{"compound": "Co5MoTa6", "space_group": "Immm", "method": "r2SCAN", "remark": "not the ground state", "unit cell volume (Z = 2) [Å³]": 357.6}
{"compound": "Ag5F2O4P", "space_group": "Amm2", "method": "HSE06", "unit cell volume (Z = 2) [Å³]": 349.1}